Computed values

When LaYGa2 [P4/mmm] is calculated with DFT (r2SCAN), the imaginary part of the interband dielectric function at 3 eV is 12 and the imaginary part of the interband dielectric function at 5 eV is 4.7.
When Mg6ZnSn [Amm2] is calculated with DFT (r2SCAN), the imaginary part of the interband dielectric function at 0.5 eV is 136, the imaginary part of the interband dielectric function at 0.75 eV is 103, the imaginary part of the interband dielectric function at 1 eV is 78, the imaginary part of the interband dielectric function at 1.25 eV is 63, the imaginary part of the interband dielectric function at 1.5 eV is 41 and the imaginary part of the interband dielectric function at 2 eV is 18.
When La3BiN [P63/mmc] is calculated with r2SCAN+rVV10, the imaginary part of the interband dielectric function at 0.5 eV is 52, the imaginary part of the interband dielectric function at 0.75 eV is 37, the imaginary part of the interband dielectric function at 1 eV is 26, the imaginary part of the interband dielectric function at 1.25 eV is 16, the imaginary part of the interband dielectric function at 1.5 eV is 8.7 and the imaginary part of the interband dielectric function at 2 eV is 6.6.
We ran DFT (r2SCAN) on La2Pd2Ga [Immm] and found that its imaginary part of the interband dielectric function at 3 eV is 8.9 and its imaginary part of the interband dielectric function at 5 eV is 9.0.